Task: estimate the DFT-r2SCAN result for Sr₂Hg in I4/mmm.
Answer: intrinsic resistivity at 300 K 21.4 μΩ-cm

Q: What does DFT-PBEsol give for TiTaW₂ in Cmm2?
A: The incompressibility is 224 GPa.